Calculated properties

r²SCAN+rVV10 predicts that trigonal rubidium sodium protactinium bromide (RbNaPaBr₆) [P3̄1c] has a Rb 4p orbital occupancy per atom of 6.0, a Rb 4p-band center vs. VBM (occupied states) of -11.11 eV, a Pa 6d orbital occupancy per atom of 2.2, a Pa 5f orbital occupancy per atom of 1.8, a Pa 5f-band center vs. VBM (occupied states) of -1.30 eV and a Br 4p orbital occupancy per atom of 5.4.
r2SCAN gives tetragonal Ti-Cu-Au compound Ti₃CuAu₂ [P4/nmm] a ρ of 10.44 g/cm^3, an energy relative to competing phases of 10 meV per atom, a cohesive energy (E_coh) of 4.50 eV per atom and a density of states at the Fermi level of 0.50 per eV per atom.
r2SCAN gives orthorhombic potassium beryllium manganese selenide (KBeMnSe₃) [Cmcm] a N(EF) of 0.26 per eV per atom.
r²SCAN+rVV10 predicts that monoclinic hafnium selenide (Hf₂Se₃) [Cc] has an elastic shear modulus of 49 GPa and a tensile modulus of 122 GPa.
r²SCAN+rVV10 with HSE06 band edges predicts that ZrS3 on WS2 has a conduction band offset of the top layer with respect to the bottom layer of -0.764 eV.
r2SCAN predicts that cubic sodium actinium ruthenium selenide (NaAc₂RuSe₆) [Fm3̄m] (remark: not the ground state) has a largest single-site spin moment (m_max) of 1.486 μB.
GFN1-xTB (tight binding) predicts that Nb8Fe [Fmmm] (remark: without LO-TO splitting) has a maximum zone-center phonon frequency (no LO-TO splitting) of 210 cm-1.
DD-RSH-CAM gives chlorine at the oxygen position in orthorhombic strontium niobium oxide (SrNb₂O₄) [Pbcm] (4d site at (0.49, 0.65, 0.25)) (remark: further charges may be stable) a (+1/0) CTL above the VBM of 0.90 eV, a (+1/0) CTL below the CBM of 1.15 eV, a (0/-1) CTL above the VBM of 1.06 eV and a (0/-1) CTL below the CBM of 0.99 eV.
r2SCAN gives monoclinic Ca-Rh-Zn compound Ca₂Rh₂Zn [C2/c] a V/N of 20 A^3/atom.
r²SCAN+rVV10 predicts that ScCl3 [R-3] has an energy above the hull (EAH) of 0.0 meV per atom, a cohesive energy (E_coh) of 4.55 eV per atom and a ρ of 2.46 g/cm^3. In the lab, ScCl3 (R-3) shows a cohesive energy of 4.45 eV per atom (heats of formation) and a density of 2.4 g/cm³ (298 K).
r2SCAN predicts that YIr3Si2 [P6/mmm] has a volume-specific absorption cross-section σ_abs/V of a small sphere in H₂O (400–700 nm) of 20 μm²/μm³ and a volume-specific absorption cross-section σ_abs/V of a small sphere in H₂O (700–1350 nm) of 3.5 μm²/μm³.
r²SCAN+rVV10 predicts that GeSe [R-3m] (at 300 K) has an upper cut-off frequency enclosing 50% of the integrated spectral thermal conductivity κ(ω) for 100 nm grains of 63 cm-1 and an upper cut-off frequency enclosing 90% of the integrated spectral thermal conductivity κ(ω) for 100 nm grains of 113 cm-1.
r2SCAN predicts that cubic silver magnesium chromium selenide (AgMgCr₄Se₈) [F4̄3m] (evaluated at temperature T = 600 K) has an ω at 50% κph accumulation of 32 cm-1 and an ω at 90% κph accumulation of 86 cm-1.
r²SCAN+U gives CoTeO3 [Pnma] (at 600 K) a cubic-to-harmonic force ratio in percent at classical thermal displacements of 21, a 4ph percentage of the scattering rate of heat-carrying modes of 13 and a coherence contribution to lattice thermal conductivity in percent of 29.
r2SCAN gives monoclinic SrAg₂GeSe₂S₂ [C2] (remark: signs depend on the cell's orientation) a piezoelectric charge constant (d34) of -18.6 pC/N and a piezoelectric charge constant (d36) of 14.5 pC/N.
r2SCAN predicts that tetragonal manganese nickel arsenide (MnNi₆As) [P4/mmm] has an unsigned quadrupole coupling constant (QCC) of As of 13.2 MHz and an As NQR frequency ν_NQR (highest line) of 6.61 MHz.
HSE06 gives rhombohedral americium oxide (Am₇O₁₂) [R3̄] a theoretical bandgap Eg for a single spin orientation of 5.52 eV.
HSE06 predicts that rhombohedral francium manganese oxide (Fr₃Mn₂O₈) [R3̄m] has a largest magnitude of the magnetisation integrated over one Mn-centred atomic sphere of 0.50 μB.
r2SCAN predicts that BaSn5 [Immm] has a width of the hyperbolic region of 0.00 eV and a mean ε2 over 800–2500 nm (interband only, no Drude term) of 49.
r²SCAN+rVV10 predicts that Ge₄₀Se₃₅Ga₂₅ glass (remark: a learned potential made the glass; this method failed its lab check; its conductivities tend to be low) has a vibrational thermal conductivity at 100 K in the Allen–Feldman model of 0.246 W/(m K), a vibrational thermal conductivity at 150 K in the Allen–Feldman model of 0.273 W/(m K), a vibrational thermal conductivity at 200 K in the Allen–Feldman model of 0.284 W/(m K), a vibrational thermal conductivity at 250 K in the Allen–Feldman model of 0.290 W/(m K), a vibrational thermal conductivity at 400 K in the Allen–Feldman model of 0.297 W/(m K) and a vibrational thermal conductivity at 500 K in the Allen–Feldman model of 0.299 W/(m K).
r²SCAN+rVV10 with HSE06 band edges gives a film of fcc Ag(100) on hexagonal CuScO₂(112̄0), fit 2 (remark: this method failed a lab check: a barrier's change between two metals on one substrate) an electron Schottky barrier of 2.17 eV and a hole Schottky barrier of 1.48 eV.
r²SCAN+rVV10 predicts that monoclinic rubidium lithium silver bromide (RbLiAgBr₃) [P2₁/m] has an electron effective mass mn* (density of states) of 0.41 mₑ, a CB effective density of states at 300 K of 6.6e+18 per cm³, an energy separation to the next conduction band of 1.47 eV, a hole effective mass mp* of 3.4 mₑ, a hole density-of-states effective mass of 6.8 mₑ and an effective density of states in the valence band at 300 K of 4.4e+20 per cm³.
r²SCAN+rVV10 shifted to the HSE06 gap gives CuHgSBr [Pmma] a long-wavelength refractive index of 2.46, an electronic contribution to the dielectric constant of 6.06, an index of refraction n for 589 nm light of 2.76, a long-wavelength Δn of 0.301, a birefringence at 589 nm of 0.590 and a direct-transition absorption onset at α = 1 × 10⁴ cm⁻¹ of 2.12 eV.
r2SCAN predicts that cubic Laves phase GdMg₂ has a volume-specific absorption cross-section σ_abs/V of a small sphere in H₂O (400–700 nm) of 23 μm²/μm³ and a volume-specific absorption cross-section σ_abs/V of a small sphere in H₂O (700–1350 nm) of 5.5 μm²/μm³.
HSE06 gives Mg on Sc's site in ScGa7N8 [Cm] (remark: further charges may be stable) a free-to-bound emission linewidth at 300 K (electron capture in charge state 0) of 0.46 eV.
r²SCAN+SOC predicts that orthorhombic GaSbS₃ [Pnma] has a ni at 900 K of 8.7e+15 per cm³.
r²SCAN+SOC predicts that perovskite strontium hafnium sulfide has an intrinsic Seebeck coefficient along the a axis at 900 K of -626 μV K⁻¹, a Sb (undoped, 900 K) of -655 μV K⁻¹ and an undoped c-axis Seebeck coefficient at 900 K of -444 μV K⁻¹.
r²SCAN with HSE06 band edges predicts that a crystalline Ag/a-HfSiO₄ gate stack (remark: a learned potential made the glass; doubtful) has a hole Schottky barrier of 4.355 eV.
MACE-MPA-0+D3(BJ) (machine-learned potential) predicts that rhombohedral indium oxide [R3̄] (+2.25% shear, axes [112̄0] and [11̄00]) has a strain energy of 1.561 meV per atom and a shear stress of 1.613 GPa.
r2SCAN gives a dilute solid solution of arsenic in orthorhombic scandium titanium nitride (ScTi₃N₄) [Cmmm] an enthalpy of dissolution per As atom of 2.59 eV, an E_sol(As) at the solubility limit of 4.07 eV and a ΔV_rel(As) of 15.4 Å3.
r2SCAN predicts that Sc2CI2 [P-3m1] has a theoretical band gap of 0.4 eV.
r2SCAN gives orthorhombic Cu₂GeSeS₂ [Imm2] a volume-specific absorption cross-section σ_abs/V of a small sphere in H₂O (400–700 nm) of 8.5 μm²/μm³ and a volume-specific absorption cross-section σ_abs/V of a small sphere in H₂O (700–1350 nm) of 3.3 μm²/μm³.